{"compound": "Cu4Mg5Zn", "space_group": "P4/mmm, no. 123", "method": "r2SCAN meta-GGA", "unit cell volume [Å³]": 155.9, "number of formula units Z": 1, "volume per atom [Å³]": 15.59}
{"compound": "FeCo4Cu3", "space_group": "Pmmm", "method": "SevenNet-0 (machine-learned potential)", "cell volume [Å³]": 91.18, "number of atoms in the cell": 8}
{"compound": "SrCuBiSe3", "space_group": "P21/m", "method": "DFT (PBEsol)", "unit cell volume [Å³]": 307.8, "number of formula units Z": 2}
{"compound": "CdIn4Se8Zn", "space_group": "C2, no. 5", "method": "r2SCAN meta-GGA", "volume of the unit cell [Å³]": 795.4, "number of formula units Z": 2}
{"compound": "Ga4Si", "space_group": "I4/m", "method": "DFT-LDA", "volume of the conventional unit cell (Z = 2) [Å³]": 168.5}
{"compound": "Sc2Si", "space_group": "Cmcm, no. 63", "method": "OFR2", "unit-cell volume [Å³]": 242.9, "number of formula units Z": 4}
{"compound": "Be2GeSb4Sn", "space_group": "I-4, no. 82", "method": "r2SCAN meta-GGA", "unit cell volume (16 atoms) [Å³]": 430.0}
{"compound": "cuprite-type Ag2O", "space_group": "Pn-3m, no. 224", "method": "DFT-LDA", "unit-cell volume [Å³]": 100.3, "number of formula units Z": 2}